DFT results

Sn5Si3 in P3m1 by GFN1-xTB (tight binding) => unit cell volume (8 atoms) 231.3 Å³, volume per atom 28.91 Å³
NaNi2 in Fd-3m by PBEsol => unit cell volume (Z = 8) 324.5 Å³, volume per atom 13.52 Å³
O$_{3}$WZn in C2/c, #15 by r2SCAN+U => unit cell volume (Z = 4) 224.8 Å³, volume per atom 11.24 Å³
Cs2MnSe2 in Ibam by r2SCAN+rVV10 => unit cell volume 3457 Å³, number of formula units Z 16, volume per atom 43.21 Å³
CaLiN in Pnma, #62 by r2SCAN => unit cell volume (12 atoms) 169.7 Å³
CsF$_{3}$Li$_{2}$ in I4/mmm, #139 by AM05 => unit cell volume (12 atoms) 162.6 Å³
Ge$_{2}$HfO$_{8}$Si in P2, #3 by SevenNet-l3i5 (machine-learned potential) => unit cell volume 116.7 Å³, number of formula units Z 1
F$_{6}$MgSi in R$\bar{3}$, #148 by r2SCAN => unit cell volume (hexagonal axes) 268.8 Å³, number of formula units Z 3
CaMg$_{2}$Se$_{3}$ in Immm, #71 by r2SCAN+D3(BJ) => unit cell volume (Z = 2) 263.6 Å³, volume per atom 21.97 Å³
LiO in P$\bar{6}$m2, #187 by AM05 => unit cell volume (4 atoms) 33.52 Å³
Al$_{2}$LuO$_{6}$Y in Imm2, #44 by PBE => unit cell volume 206.4 Å³, number of atoms in the cell 20
Ni$_{2}$O$_{7}$Rb$_{2}$Si$_{2}$ in P$\bar{3}$1m, #162 by PBE+U => unit cell volume (Z = 1) 157.0 Å³
K2Cd(N3)4 in P2 by r2SCAN => unit cell volume 284.5 Å³, number of formula units Z 1
KLi2AuO2 in Ama2 by MACE-MPA-0 (machine-learned potential) => unit cell volume 374.4 Å³, number of formula units Z 4
CdO in Fm-3m by LDA => unit cell volume 101.7 Å³, number of formula units Z 4
Au$_{5}$Sb$_{2}$Sn$_{2}$ in C2/m, #12 by PBEsol => unit cell volume (18 atoms) 422.1 Å³, volume per atom 23.45 Å³